DFT results

Compound  Symmetry  Method  Result
Mg2CdTe3  Cmc2_1  r²SCAN  unit-cell volume (Z = 4) 822.8 Å³
CsMgAsO4  P2_1/c  r²SCAN  unit-cell volume (28 atoms) 516.9 Å³